formula & space group & case & theory & remark & top zone-centre optical mode [1/cm] \\
\hline
In5AlN6 & P3m1 & - & r2SCAN & without LO-TO splitting & 759 \\
Sr3AlP3 & No. 62 & - & r²SCAN+rVV10 & without LO-TO splitting & 395 \\
Ca3SeC3 & No. 187 & uniaxial strain ε = -1.5% along [0001] & HSE06 & without LO-TO splitting & 1771 \\
Mg2PbSiSb4 & I-4 & - & PBEsol & without LO-TO splitting & 326 \\
CsLa2CuTeS3 & No. 63 & - & r²SCAN+rVV10 & without LO-TO splitting & 327 \\
Ba5P9 & No. 43 & - & r²SCAN+rVV10 & without LO-TO splitting & 472 \\
W2GeC & P63/mmc & - & HSE03 & without LO-TO splitting & 646 \\
Ga4AsSb3 & I-42m & - & HSE06 & without LO-TO splitting & 245 \\